{"formula": "TaRhCo", "sg": "P63/mmc", "case": "+3% biaxial strain in the (0001) plane, other dimensions held", "xc": "PBEsol", "softest optical mode frequency at q = 0 (negative if unstable) [cm⁻¹]": 70.10}
{"formula": "Fe4Pd5Pt2", "sg": "C2/m", "xc": "r²SCAN", "abs(m_spin) on Fe (SOC) [μ_B]": 3.33, "abs(m_spin) on Pd (SOC) [μ_B]": 0.30, "abs(m_spin) on Pt (SOC) [μ_B]": 0.41, "total spin moment (SOC included) [μB per formula unit]": 15.20}
{"formula": "Ag4RuO5", "sg": "P-1", "xc": "HSE06", "magnetic moment [Bohr magnetons per atom]": 0.0}
{"formula": "Ti2VC2", "sg": "Cmcm", "xc": "r²SCAN", "mean net atomic charge of Ti from Bader analysis [e]": 1.36, "mean net atomic charge of V from Bader analysis [e]": 1.27, "mean net atomic charge of C from Bader analysis [e]": -1.99}
{"formula": "Na2Ni(CN)4·3H2O", "sg": "P-1", "xc": "r2SCAN+rVV10", "C45 [GPa]": 2.2, "C46 [GPa]": 0.2, "C56 [GPa]": 1.2}
{"formula": "Ca(HSeO3)2·H2O", "sg": "P-1", "xc": "r²SCAN", "heat of formation [eV atom⁻¹]": -1.3}
{"formula": "NASICON-type PbTi4(PO4)6", "xc": "r²SCAN", "energy above the ground-state hull [meV/atom]": 0.0, "energy of cohesion [eV atom⁻¹]": 5.86, "mass density [g cm⁻³]": 3.52, "formation enthalpy with spin-orbit coupling [eV atom⁻¹]": -2.706}
{"formula": "Sm3CuO", "sg": "Cmcm", "xc": "r²SCAN", "remark": "4f moments left out", "largest site-resolved magnetic moment [μ_B]": 0.03, "volume magnetization μ0M [T]": 0.03, "spin polarization ratio at the Fermi energy (absolute value) [%]": 0.00}
{"formula": "LaNpF6", "sg": "Amm2", "case": "237Np Mössbauer spectrum", "xc": "r²SCAN", "δIS (Np, rel. to NpAl2) [mm/s]": 39}
{"formula": "BaSrSc2S6", "sg": "Cm", "xc": "MACE-MPA-0+D3(BJ) (machine-learned potential)", "softest optical mode frequency at q = 0 (negative if unstable) [cm⁻¹]": 64.73}
{"formula": "HfZrN2Se", "sg": "C2/m", "xc": "PBEsol", "heat of formation [eV atom⁻¹]": -1.7}
{"formula": "Ba2HfTiO6", "sg": "P4mm", "xc": "r²SCAN", "Raman shift of the strongest line [cm⁻¹]": 572, "strongest Raman peak area as % of total spectral area": 33, "Raman efficiency (strongest line) [×10⁻⁹ per cm per sr]": 270, "sum of the scattering efficiencies of all Raman lines [×10⁻⁹ per cm per sr]": 820, "average high-frequency dielectric constant ε∞": 4.77}
{"formula": "Ru2ZnB2", "sg": "Cmmm", "xc": "r²SCAN", "cell volume per atom [Å³/atom]": 10}
{"formula": "Th2Pd2In", "sg": "P4/mbm", "xc": "r²SCAN", "CIE 1976 lightness": 78, "CIE 1976 a* coordinate": -1, "b* coordinate in CIELAB colour space": 6, "C* value in CIELAB color space": 6}
{"formula": "AgHgSbSe2", "sg": "P21/m", "case": "holes", "xc": "r2SCAN with spin–orbit coupling", "remark": "The undoped crystal's own electrons and holes change the coefficient by 10 μV/K or more up to 10¹⁸ per cm³ at 300 K, up to 10¹⁹ at 600 K and up to 10²⁰ at 900 K, and the second set's often at heavier doping and lower temperature too. Those values, of which some even have their sign reversed, hang on the gap, and on giving electrons and holes the same relaxation time. r2SCAN usually makes a gap too narrow. HSE06 gives these bands a gap of 0.33 eV", "peak thermoelectric power factor per relaxation time at room temperature [×10¹⁰ W/(m K² s)]": 12, "peak thermoelectric power factor per relaxation time at 600 K [×10¹⁰ W/(m K² s)]": 37, "peak thermoelectric power factor per relaxation time at 900 K [×10¹⁰ W/(m K² s)]": 61}
{"formula": "carbon dioxide (CO2)", "sg": "P42/mnm", "case": "at 4 GPa", "xc": "LDA", "softest optical mode frequency at q = 0 (negative if unstable) [cm⁻¹]": 152.6}
{"formula": "La2Rh2CuGe3", "sg": "Amm2", "case": "(100) surface, ending in LaRhCuGe over LaRhGe2", "xc": "r²SCAN", "work function φ [eV]": 3.4}
{"formula": "Au4PCl", "sg": "P-3", "xc": "r2SCAN+rVV10", "mass density [g cm⁻³]": 11.77, "energy above the convex hull of competing phases [meV/atom]": 109, "energy of cohesion [eV atom⁻¹]": 3.46, "Fermi-level density of states [per eV per atom]": 0.25}
{"formula": "La3Au4Al7", "sg": "C2/m", "xc": "r²SCAN", "remark": "metallic, and in good metals electrons carry most of the heat", "Pugh's ratio B/G": 1.82, "P-wave velocity VP [km s⁻¹]": 4.48, "sound velocity vT (shear mode) [km s⁻¹]": 2.52, "average sound speed v_avg [km s⁻¹]": 2.81, "θ_Debye [K]": 304, "theoretical minimum κL [W/mK]": 0.70}
{"formula": "Sn2SSe2Te", "sg": "P3m1", "xc": "rVV10", "softest optical mode frequency at q = 0 (negative if unstable) [cm⁻¹]": 23.53}
{"formula": "gadolinium oxyorthosilicate (Gd2SiO5)", "sg": "C2/c", "case": "at 300 K", "xc": "r²SCAN", "lattice contribution to the thermal conductivity parallel to a [W/mK]": 3.1, "LTC along the b-axis [W/mK]": 3.1, "c-axis lattice thermal conductivity [W/mK]": 3.2, "experiment": "Gd2SiO5 (monoclinic, P21/c): thermal conductivity = 4.5 W/(m K) (single crystal, 303 K, undoped)"}
{"formula": "TaNi3", "sg": "Pmmn", "case": "at 600 K", "xc": "r²SCAN", "median heat-carrier MFP [nm]": 9.1, "median heat-carrier speed [km s⁻¹]": 2.4, "median phonon scattering time for heat-carrying modes [ps]": 3.9}
{"formula": "CaYIrGa", "sg": "Amm2", "xc": "r²SCAN", "Vzz(Ga) [×10²¹ V/m²]": 8.33, "EFG asymmetry parameter η at the Ga site": 0.13, "absolute value of eQV_zz/h at the gallium nucleus [MHz]": 34.4, "highest Ga NQR frequency [MHz]": 17.3}
{"formula": "Y2Au3Si2", "sg": "C2/m", "xc": "r²SCAN", "4d orbital population per Y atom (occupied states)": 2.2, "yttrium 4d band centre (filled states only, Fermi level at zero) [eV]": -2.88, "5d orbital population per Au atom (occupied states)": 9.6, "gold 5d band centre (filled states only, Fermi level at zero) [eV]": -5.50, "3p orbital population per Si atom (occupied states)": 3.2, "silicon 3p band centre (filled states only, Fermi level at zero) [eV]": -3.70}
{"formula": "alpha-calcium pentafluoroaluminate", "xc": "r2SCAN shifted to the HSE06 gap", "photon energy at which the direct absorption coefficient reaches 1 μm⁻¹ [eV]": 10.03, "calculated energy difference ΔE (absorption onset minus band gap) [eV]": 0.39, "photon energy at which the direct absorption coefficient reaches 10 μm⁻¹ [eV]": 10.87, "coefficient of direct absorption for 589 nm light [per μm]": 0.00, "theoretical maximum power conversion efficiency of a 0.5 μm thick solar cell from direct absorption [%]": 0.0}
{"formula": "n = 2 Ruddlesden–Popper Sr3Ti2O7", "xc": "r²SCAN", "electron effective mass in the ab plane [m_0]": 0.45}
{"formula": "CaLaFe2O6", "sg": "Pmn21", "case": "(100) surface, ending in 2 O over 2 Fe, from the bulk band edges", "xc": "r²SCAN", "CBM depth below vacuum [eV]": 5.1}
{"formula": "BaRuRhAs2", "sg": "I-4m2", "xc": "r²SCAN", "Re(ε) at 633 nm": 3.2, "ε2 at 633 nm": 16}
{"formula": "RbAuUSe2S", "sg": "C2/m", "xc": "HSE06", "calculated smallest direct gap [eV]": 2.03}
{"formula": "Tl2CdGeTe4", "sg": "I-42m", "xc": "r2SCAN+rVV10", "magnetic moment [Bohr magnetons per atom]": 0.0}
{"formula": "MgGa2Te2Se2", "sg": "P1", "xc": "r2SCAN+rVV10", "rms atomic displacement of magnesium per Cartesian direction at 298 K [Å]": 0.128, "rms atomic displacement of gallium per Cartesian direction at 298 K [Å]": 0.115, "rms atomic displacement of tellurium per Cartesian direction at 298 K [Å]": 0.114, "rms atomic displacement of selenium per Cartesian direction at 298 K [Å]": 0.115}
{"formula": "TiBeSi", "sg": "Pnma", "xc": "r²SCAN", "magnetic moment [Bohr magnetons per atom]": 0.0}